Computed values

With HSE, we obtain for C20H24Cl4N2O4Pd (space group P-1) a calculated minimum direct energy gap of 2.94 eV and a calculated E_gap with SO coupling of 2.91 eV. Calculations on Hg3S2F2 (space group I2_13) with HSE yield a calculated minimum direct energy gap of 3.38 eV and a calculated E_gap with SO coupling of 3.23 eV. With HSE, we obtain for Ge3Te2Se (space group P-3m1) a calculated minimum direct energy gap of 0.50 eV and a calculated E_gap with SO coupling of 0.35 eV. With HSE, we obtain for LaSiP2F (space group Pca2_1) a calculated minimum direct energy gap of 1.30 eV. Calculations on Sr3TeSe2 (space group P-3m1) with r2SCAN+rVV10 yield a calculated minimum direct energy gap of 2.72 eV. Calculations on TbScS3 (space group Pnma) with HSE (remark: 4f levels left out) yield a calculated minimum direct energy gap of 2.94 eV. With HSE, we obtain for CsLaSiS4 (space group P2_1/m) a calculated minimum direct energy gap of 3.80 eV and a calculated E_gap with SO coupling of 3.75 eV. Calculations on BaSb2Te4 (space group Fdd2) (spin-restricted) with HSEsol yield a calculated minimum direct energy gap of 1.41 eV and a density ρ of 6.04 g/cm³.